{"formula": "Zr3CuS", "sg": "Cmcm", "xc": "r2SCAN meta-GGA", "electric field gradient Vzz at Cu [×10²¹ V/m²]": -3.75, "(Vxx − Vyy)/Vzz at the Cu site": 0.17, "Cu NQCC (absolute value) [MHz]": 19.9, "highest NQR transition frequency for Cu [MHz]": 10.0, "electric field gradient Vzz at S [×10²¹ V/m²]": -0.89, "(Vxx − Vyy)/Vzz at the S site": 0.48}
{"formula": "trigonal TlCrGe2Cl8", "sg": "P-3", "xc": "r2SCAN+U+rVV10", "electric field gradient Vzz at Ge [×10²¹ V/m²]": -17.4, "(Vxx − Vyy)/Vzz at the Ge site": 0.00, "Ge NQCC (absolute value) [MHz]": 82.7, "highest NQR transition frequency for Ge [MHz]": 13.8}
{"formula": "tetragonal MgAg14Sn", "sg": "P4/mmm", "xc": "r2SCAN meta-GGA", "electric field gradient Vzz at Mg [×10²¹ V/m²]": -0.35, "(Vxx − Vyy)/Vzz at the Mg site": 0.00, "Mg NQCC (absolute value) [MHz]": 1.68, "highest NQR transition frequency for Mg [MHz]": 0.505}
{"formula": "tetragonal YPdAsO", "sg": "P4/nmm", "xc": "r2SCAN meta-GGA", "electric field gradient Vzz at O [×10²¹ V/m²]": 0.32, "(Vxx − Vyy)/Vzz at the O site": 0.00, "O NQCC (absolute value) [MHz]": 0.198, "highest NQR transition frequency for O [MHz]": 0.059}